Computed values

Li$_2$SnS$_3$ (C2/m); r2SCAN+rVV10; unit cell volume (Z = 4) 431.3 Å³
GaAl$_2$AsSb$_2$ (P3m1); PET-OMat-S (machine-learned potential); unit cell volume (12 atoms) 335.9 Å³
manganese(II) sulfide (MnS) (P6$_3$/mmc); LDA; unit cell volume 53.00 Å³; number of formula units Z 2
hexagonal diamond Si (P63/mmc); PET-MAD-S 1.6 (machine-learned potential); unit cell volume 80.84 Å³; number of atoms in the cell 4
Ba$_3$W$_2$O$_9$ (R$\bar{3}$m); r2SCAN; unit cell volume (hexagonal axes, Z = 3) 596.8 Å³
RuRh$_3$Co$_2$ (P3m1); PBEsol; unit cell volume (6 atoms) 75.52 Å³
Li$_2$TcN$_3$ (Cmc2$_1$); r2SCAN; unit cell volume (24 atoms) 289.9 Å³
BaCuZnAs$_2$ (I$\bar{4}$m2); r2SCAN+rVV10; unit cell volume 214.7 Å³; number of atoms in the cell 10
fluorite-type nickel disilicide; BEEF-vdW; unit cell volume (12 atoms) 161.4 Å³
PbBi$_6$Te$_{10}$ (R$\bar{3}$m); HSE06+D3; unit cell volume (hexagonal axes) 1651 Å³; number of atoms in the cell 51
In$_4$AlP$_2$As$_3$ (Cm); PBEsol; unit cell volume (20 atoms) 517.2 Å³
Cs$_2$SbCl$_6$ (I4$_1$/amd); HSE06; unit cell volume 2508 Å³; number of formula units Z 8
intermetallic CeAu2Cd (Fm-3m); r2SCAN; unit cell volume (Z = 4) 359.8 Å³; volume per atom 22.49 Å³
V3WS6 (P6322); r2SCAN; unit cell volume (20 atoms) 323.4 Å³
Ba2CaF6 (Immm); PBEsol; unit cell volume (Z = 2) 309.2 Å³
Cd$_7$ZnTe$_8$ (F$\bar{4}$3m); r2SCANh; unit cell volume 2188 Å³; number of atoms in the cell 64
ZrTiN$_2$ (P4/mmm); PBE; unit cell volume (4 atoms) 44.37 Å³
Zr$_5$NO$_2$ (C2/c); MACE-MPA-0 (machine-learned potential); unit cell volume 487.5 Å³; number of formula units Z 4
Na$_2$InGa (F$\bar{4}$3m); PBEsol; unit cell volume (16 atoms) 354.7 Å³; volume per atom 22.17 Å³
Y2CuGe4O12 (P-1); r2SCAN+U; unit cell volume (Z = 1) 251.2 Å³
Ge3SSe2 (C2/c); PBEsol; unit cell volume 496.1 Å³; number of atoms in the cell 24
Na$_2$ScSbSe$_2$S$_2$ (P2/m); r2SCAN; unit cell volume 184.0 Å³; number of atoms in the cell 8
ThCr2Si2-type LaPd$_2$As$_2$; PET-OMat-S (machine-learned potential); unit cell volume (Z = 2) 199.2 Å³
Li6BBiN2 (Cmmm); r2SCAN; unit cell volume 268.2 Å³; number of atoms in the cell 20; volume per atom 13.41 Å³